Crystal, Symmetry, System, Theory, Remark, Result
LiSrAl₃N₄, P-1, -, r²SCAN, without LO-TO splitting, highest phonon wavenumber at q = 0 (without LO–TO splitting) 840 1/cm
In4Al2N3Sb3, P3m1, -, GGA-PBEsol, -, minimum optical phonon frequency ω_min at the Γ point (imaginary modes negative) 18.00 1/cm
C₁₄H₉I, Pnma, under 6 GPa, DD-RSH-CAM, -, theoretical band gap 3.36 eV
La₃IrCu₅, P-6m2, -, r²SCAN, -, mass per unit volume 8.19 g/cm^3; E_compound − E_competing phases 33 meV per atom; E_coh 4.56 eV per atom; density of states at the Fermi energy 0.63 per eV per atom
NaTlF₄, P3₁21, -, r²SCAN, -, electron density-of-states effective mass 0.56 m0; effective density of states in the conduction band at 300 K 1.1e+19 cm⁻³; E_CB2 − E_CB1 1.31 eV; hole eff. mass 9.2 m0; m_h* (DOS) 13 m0; hole effective density of states (Nv) at 300 K 1.2e+21 cm⁻³
PbSbTe₃, P2₁/m, -, HSE, -, "near-Fermi-level density of states (DOS, window half-width ≈ 0.2 eV) 0.487 states/eV per atom"
SnAs4Se7, P-3m1, electrons, r2SCAN + SOC, "The undoped crystal's own electrons and holes change the coefficient by 10 μV/K or more up to 10¹⁹ per cm³ at 600 K and up to 10¹⁹ at 900 K, and the second set's often at heavier doping and lower temperature too. Those values hang on the gap, and on giving electrons and holes the same relaxation time. r2SCAN usually makes a gap too narrow. HSE06 gives these bands a gap of 0.42 eV", S at carrier concentration 1e+18 cm⁻³ and T = 300 K -323 μV/K; S at carrier concentration 1e+19 cm⁻³ and T = 300 K -139 μV/K; S at carrier concentration 1e+20 cm⁻³ and T = 300 K -49 μV/K; S at carrier concentration 1e+21 cm⁻³ and T = 300 K -68 μV/K
fcc Cu, -, -, WC, -, "near-Fermi-level density of states (DOS, window half-width ≈ 0.2 eV) 0.292 states/eV per atom; avg. Fermi velocity v_F 11.16 10⁵ m/s"
Zr₄CoAu, P4/mcc, -, r²SCAN, -, theoretical band gap 0.00 eV
Ni4Zn6Si2H, Fd-3m, -, r²SCAN, -, net spin moment 0.00 Bohr magnetons per atom
CoRh₃, P6₃/mmc, -, r²SCAN, -, V_zz(Co) -0.26 ×10²¹ V/m²; EFG asymmetry (Co) 0.00; unsigned quadrupole coupling constant (QCC) of Co 2.68 MHz; maximum cobalt nuclear quadrupole resonance (NQR) frequency 0.574 MHz; V_zz(Rh) -0.85 ×10²¹ V/m²; EFG asymmetry (Rh) 0.04
ZrMnGa₂, P4/mmm, -, r²SCAN, -, "bare plasma frequency ω_pl 3.46 eV; root-mean-square Fermi velocity 4.55 ×10⁵ m/s; ρλ 21.0 ×10⁻¹⁶ Ω m²; minimum plasma frequency 3.27 eV; ω_p,max 3.55 eV; ρλ product along the best axis 19.7 ×10⁻¹⁶ Ω m²"